Crystal & Symmetry & System & Functional & Remark & Result \\
\hline
ordered Mg$_{0.75}$Zn$_{0.25}$Te & P-43m & vanadium incorporated on the magnesium sublattice, in the growth that favours it most & r2SCAN+rVV10 with HSE06 band edges & - & energy of formation for net charge +3 with the electron chemical potential at the VBM 0.91 eV; energy of formation for net charge +2 with the electron chemical potential at the VBM 0.25 eV; energy of formation for net charge +1 with the electron chemical potential at the VBM -0.02 eV; energy of formation for net charge 0 with the electron chemical potential at the VBM 1.19 eV; energy of formation for net charge -1 with the electron chemical potential at the VBM 3.91 eV; energy of formation for net charge -2 with the electron chemical potential at the VBM 7.43 eV \\
B4 Cr1 Nb1 & P6/mmm & - & r2SCAN meta-GGA & - & CIELAB lightness 78; a* 5; b* 4; colour coordinate C* (CIELAB) 6 \\
PuGa & Cmmm & - & MACE-MPA-0 (machine-learned potential) & - & Hill shear modulus 33.66 GPa; E$_{VRH}$ 87.37 GPa; ν$_H$ 0.298 \\
F1 In1 Mo1 O4 & C2/m & - & r2SCAN meta-GGA & - & energy above the ground-state hull 11 meV/atom; cohesive energy of the solid 5.07 eV atom⁻¹; mass per unit volume 4.09 g/cm^3 \\
Br4 O4 Sc1 Y3 & Amm2 & - & r2SCAN+rVV10 shifted to the HSE06 gap & - & direct absorption onset at α = 1 μm⁻¹ 5.51 eV; calculated E$_{onset}$ − E$_g$ 0.27 eV; direct absorption onset at α = 10 μm⁻¹ 5.89 eV; 589 nm absorption coefficient due to k-conserving transitions 0.00 per μm; theoretical maximum power conversion efficiency of a 0.5 μm thick solar cell from direct absorption 0.0 % \\
Mo1 O6 Sc1 Sr2 & P2$_1$/c & - & r2SCAN+U & - & heat of formation -3.12 eV atom⁻¹ \\
monolayer α-In2Se3 (octahedral In down) on NiAl(110) & - & - & r2SCAN+rVV10 & the sheet didn't stay whole & unrelaxed separation energy per unit area 1.81 J/m^2; out-of-plane spacing between the 2D layer and the electrode 2.12 Å; contact work function 4.88 eV; change in vacuum level upon adsorption of the 2D material -0.0970 eV \\
Co1 Fe1 Ta1 & Imma & - & r2SCAN meta-GGA & the magnetic order is undecided & net magnetic moment μ 1.05 μ_B/atom \\
K2 O12 P4 Zn1 & Cc & - & r2SCAN meta-GGA & - & effective mass of electrons along the crystallographic b axis 0.52 m₀; electron m* at 16° relative to [10−1] 0.53 m₀; electron m* at 5° relative to [101] 0.55 m₀ \\
Ge3 Sb3 Y10 & P-62m & - & r2SCAN meta-GGA & - & wavelength of the dip in R(λ) 520 nm; reflectance at the dip 38 % \\
Ba1 Lu2 S4 & Pnma & - & r2SCAN meta-GGA & without LO-TO splitting & highest-frequency Γ mode without LO–TO splitting 329 cm⁻¹ \\
pyrite-type CdS$_2$ & - & arsenic incorporated on the sulfur sublattice, in the growth that favours it most & r2SCAN with HSE06 band edges & further charges may be stable & energy of formation for net charge -1 with the electron chemical potential at the VBM 2.20 eV \\